Computed values

According to Stillinger-Weber (force field), HgCdS2 (space group No. 122) has a lowest ω_opt(Γ) (< 0 if imaginary) of 88.84 1/cm.

At the r²SCAN+rVV10 level, the Nb3Pt(100)/body-centered cubic W(100) interface shows a work of separation (WoS) of 5.60 J m⁻², a shortest film–substrate distance of 2.70 angstrom and a junction contact potential of -0.647 eV.

According to HSE, Ag on Si's site in beta-Si3N4 (space group P63/m) has a (+/0) donor level above the valence band of 0.15 eV, a (+/0) donor level below the conduction band of 5.62 eV, a (0/−) acceptor level above the valence band of 0.97 eV, a (0/−) acceptor level below the conduction band of 4.80 eV, a (−/2−) double acceptor level above the valence band of 1.92 eV and a (−/2−) double acceptor level below the conduction band of 3.85 eV.

According to HSE, Sr6N3I2Cl (space group P-3m1) has a theoretical VBM–CBM gap of 2.86 eV.

According to r²SCAN, Pt2FeTa (space group No. 123) has an unscreened free-electron (Drude) plasma energy of 3.61 eV, a smallest principal value of unscreened ħω_p of 2.72 eV, a lowest-energy plasmon of 14.06 eV, a solar absorptance at zero transmittance of 40 %, a daylight transmittance of a 10 nm film of 16 % and a hyperbolic bandwidth of 0.00 eV.

According to r²SCAN+SOC, ZrBiSe (space group Immm) has a ΔHf of -0.88 eV per atom.

According to r²SCAN+rVV10 with HSE06 band edges, an indium substitutional on cadmium (InCd) in ZnCd2Se2S (space group No. 36) (at the allowed chemical potentials that minimize its formation energy) has a ΔEf(q = +1) with the Fermi energy at the VBM of -1.26 eV, a ΔEf(q = 0) with the Fermi energy at the VBM of 0.74 eV and a ΔEf(q = -1) with the Fermi energy at the VBM of 3.34 eV.

According to r²SCAN, MgAg2GeO4 (110) (space group No. 7) has a surface energy σ of 0.77 J m⁻².

At the r²SCAN, harmonic level, BiHg8Cd7O16 (space group C2/m) shows a r2SCAN-calculated lowest optical vibrational frequency at Γ (minus sign for imaginary modes) of 34 1/cm, a frequency of the top phonon branch at Γ at the r2SCAN level, ignoring LO-TO splitting of 631 1/cm, a lowest wavenumber of the cell-doubling phonons calculated with r2SCAN (negative if imaginary) of 9 1/cm, a largest imaginary phonon frequency (r2SCAN, given as negative, 0 if none) of 0 1/cm, a r²SCAN maximum phonon frequency ω_max of 674 1/cm and a ⟨ωph⟩ (r2SCAN) of 234 1/cm.

At the r²SCAN level, ReTbBa2O6 (space group No. 225) shows a bare plasma frequency ωpl of 1.67 eV, a root-mean-square Fermi velocity of 2.00 ×10⁵ m/s and a ρ·λ of 36.3 ×10⁻¹⁶ Ω m².

At the HSE06 with spin–orbit coupling level, Pt3Sc2Si2 (space group No. 55) shows an intrinsic electrical conductivity in the a direction divided by the relaxation time at 300 K of 23 ×10¹⁸ per Ω m s, an intrinsic electrical conductivity in the a direction divided by the relaxation time at 600 K of 24 ×10¹⁸ per Ω m s, an intrinsic electrical conductivity in the a direction divided by the relaxation time at 900 K of 25 ×10¹⁸ per Ω m s, a σb/τ (undoped, 300 K) of 49 ×10¹⁸ per Ω m s, a σb/τ (undoped, 600 K) of 51 ×10¹⁸ per Ω m s and a σb/τ (undoped, 900 K) of 53 ×10¹⁸ per Ω m s.

At the r²SCAN+rVV10 level, F-43m AlAs(100) on I-42m Cu2CdGeSe4(001) shows a work of separation (WoS) of 1.40 J m⁻², a shortest film–substrate distance of 2.35 angstrom and an interface dipole (ID) of 1.21 eV.

At the r²SCAN level, ZnFe4Hf (space group No. 216) shows an electronic density of states N(EF) with SO coupling of 1.23 per eV per atom and a cohesive energy Ec including the spin-orbit interaction of 4.38 eV per atom.

At the r²SCAN+rVV10 level, IrLaBa (space group No. 166) shows an intensity reflection coefficient at 450 nm of 38 %, an intensity reflection coefficient at 550 nm of 35 %, an intensity reflection coefficient at 633 nm of 34 % and an intensity reflection coefficient at 650 nm of 35 %.

According to GGA-PBEsol, a chlorine substitutional on fluorine (ClF) in MoSrF6 (space group No. 225) (1 out of 24) has a mean density of states in a window of roughly ±0.4 eV centred on EF of 0.499 states/eV per atom, a spin polarization P close to the Fermi level of 99.97 %, a net magnetic moment of the simulation cell (spin only) of 8 μ_B and a maximum site-projected spin moment of 1.244 μ_B.

At the CAM-B3LYP level, V2MgO4 (space group No. 141) shows a magnetic moment per atom of 0.00 μB per atom.

At the r²SCAN level, LaRh4Sn6 (space group I-42m) shows a resistivity–mean free path product along the worst axis of 54.5 ×10⁻¹⁶ Ω m².

At the r²SCAN level, AlCa4LiAs4 (space group No. 4) (carriers: electrons, per-atom: 0.05) shows a Tc at 0.05 e/atom electron doping (r2SCAN) of 0.3 K, an anisotropic Tc at a doping of 0.05 electrons per atom (r2SCAN) of 0.3 K, an EPC constant λ at an n-type doping level of 0.05 electrons/atom (r2SCAN) of 0.35 and a logarithmic moment ω_log of the r2SCAN Eliashberg spectral function at a doping level of 0.05 e⁻/atom of 15.5 meV.

At the mBEEF level, CsGeO6Cl (space group No. 149) (+1.6% uniaxial deformation along [11-20], cell otherwise fixed) shows a theoretical direct gap Eg,dir of 2.892 eV.

According to OFR2, chromium gallium carbide (Cr2GaC) (space group No. 194) has a spin contribution to the Cr magnetic moment of 0.89 μ_B.

According to r²SCAN, Hf2S3 (space group No. 148) has a theoretical VBM–CBM gap of 0.00 eV.

According to r²SCAN, SnMgNa2 (space group No. 194) has a static k value of 20.2.

According to r²SCAN, AgSc3 (space group No. 71) has a magnetic moment per atom of 0.00 μB per atom.

At the r²SCAN+rVV10 level, Nb3V3Al2 (space group I4mm) shows a cell volume per atom of 15.6 Å3/atom.